[r2SCAN+rVV10] Lu2Sn2O7 (Fd-3m, No. 227): conventional cell volume (88 atoms) = 1084 Å³
[r2SCAN+rVV10] BaCdSb2 (I4/mmm, No. 139): unit cell volume = 508.0 Å³, number of atoms in the cell = 16, volume per atom = 31.75 Å³
[PET-OMAD-S (machine-learned potential)] Pb3STe2 (P-3m1, No. 164): conventional cell volume (6 atoms) = 184.2 Å³
[r2SCAN] YMo2Al4 (I4/mmm): unit-cell volume = 240.8 Å³, number of formula units Z = 2
[HSE06] Sc4RhCo2Ag (R-3m) (remark: doubtful: a missing or small moment may come from starting with too little spin, or none): cell volume V (hexagonal axes, Z = 3) = 398.7 Å³
[HSE06] Ca2MnF6 (P-3m1): volume of the conventional unit cell = 116.5 Å³, number of formula units Z = 1
[r2SCAN] hexagonal WC (P-6m2, No. 187): volume of the unit cell (Z = 1) = 20.93 Å³
[SCAN+rVV10] MgZnCdHgTe4 (I-4, No. 82): unit-cell volume = 515.8 Å³, number of formula units Z = 2